DFT results

Q: What does r2SCAN+rVV10 give for amorphous hafnium silicon zirconium tantalum oxide (Hf0.75Si0.09Zr0.09Ta0.07O2.035) (remark: a learned potential made the glass)?
A: The harmonic vibrational heat capacity per unit mass at 100 K is 0.122 kJ/(kg K), the harmonic vibrational heat capacity per unit mass at 150 K is 0.183 kJ/(kg K), the harmonic vibrational heat capacity per unit mass at 200 K is 0.231 kJ/(kg K), the harmonic vibrational heat capacity per unit mass at 250 K is 0.268 kJ/(kg K), the harmonic vibrational heat capacity per unit mass at 300 K is 0.295 kJ/(kg K) and the harmonic vibrational heat capacity per unit mass at 400 K is 0.331 kJ/(kg K).

Task: estimate the HSE06 + SOC result for electrons in ZrBr (R-3m).
Answer: Seebeck coefficient (1e+18 cm⁻³ doping, 600 K) 14 μV K⁻¹, Seebeck coefficient (1e+20 cm⁻³ doping, 600 K) -90 μV K⁻¹ and Seebeck coefficient (1e+21 cm⁻³ doping, 600 K) -189 μV K⁻¹

Task: estimate the r2SCAN+rVV10 result for a-Al-Ti-O (cation ratio Al:Ti = 76:24) (remark: a learned potential made the glass; this method failed its lab check; its conductivities tend to be low).
Answer: vibrational thermal conductivity at 600 K in the Allen–Feldman model 1.76 W/m-K

Task: estimate the r2SCAN with HSE06 band edges result for O vacancy in Ba8In8O19 (Cm) (site 4b at 0.22 0.11 0.26) (remark: further charges may be stable; Its formation energy is below zero at every Fermi level, so either the crystal takes up this defect in bulk, or a competing phase that would limit it isn't listed).
Answer: photoluminescence linewidth at 300 K for recombination of a conduction-band electron with the defect in charge state +1 0.49 eV

Task: estimate the SevenNet-0 (machine-learned potential) result for a neutral missing Rb atom (v_{Rb}) (site 2 of 2) in RbMgCl3 (P6_3/mmc) (40-atom cell, from the pure elements).
Answer: energy of formation 3.9 eV

Q: What does r2SCAN+rVV10 give for rhombohedral YOF (0001) with a hexagonal La (0001) overlayer?
A: The minimum interfacial distance is 2.57 Å and the interface dipole is 1.03 eV.

Task: estimate the DFT-r2SCAN result for NiPdAs (P-62m).
Answer: (ρλ)_max (worst transport axis) 13.3 ×10⁻¹⁶ Ω m²

Task: estimate the DFT-r2SCAN result for Y2Ir3ZnSi4 (P-4m2).
Answer: Re εr at 633 nm wavelength -6.4 and absorptive part ε2 of the complex permittivity for 633 nm light 14

Q: What does DFT-r2SCAN give for MgHf2Au3 (P4/mmm)?
A: The wavenumber of the lowest-lying optical phonon at the Brillouin zone centre (negative if imaginary) is 49.92 cm-1.

Q: What does r2SCAN + SOC give for Fe(IO3)3 (P6_3)?
A: The magnetocrystalline anisotropy constant is -0.12 MJ/m³ and the magneto-crystalline anisotropy energy E_MCA is -0.15 meV per magnetic atom.

Q: What does DFT-r2SCAN give for CaNi4In (F-43m)?
A: The unscreened free-electron (Drude) plasma energy is 3.45 eV, the ħω of the lowest plasmon is 9.43 eV, the −Re(ε)/Im(ε) at a wavelength of 633 nm is 0.91, the absorptance averaged over the solar spectrum in the opaque limit is 36 %, the luminous transmittance of a 10 nm thick film is 36 % and the mean ε2 over 800–2500 nm (interband only, no Drude term) is 55.

Q: What does DFT-r2SCAN give for Ta3PdCu (I4mm)?
A: The average Ta Bader charge is 0.44 e, the average Pd Bader charge is -0.91 e and the average Cu Bader charge is -0.41 e.

Task: estimate the DFT-HSE06 result for YbFeTeO6 (P-31c).
Answer: theoretical energy gap 3.6 eV

Task: estimate the SevenNet-l3i5 (machine-learned potential) result for AgInTe2 (Pmc2_1).
Answer: relative energy E_rel (reference: Pna21 ordering) 0.201 meV per atom

Task: estimate the r2SCAN+U and HSE06 result for V5O12 (C2) (remark: signs depend on the cell's orientation).
Answer: e34 component of the piezoelectric stress tensor -0.34 C/m2 and e36 component of the piezoelectric stress tensor 0.55 C/m2

Task: estimate the DFT-r2SCAN result for Sr2Au5Ga2 (P4/mmm).
Answer: width of the hyperbolic frequency range 0.00 eV and mean ε2 over 800–2500 nm (interband only, no Drude term) 42